{"compound": "Sr12(O2)13", "space_group": "P-1, no. 2", "method": "r2SCAN", "unit cell volume [Å³]": 556.7, "number of atoms in the cell": 38}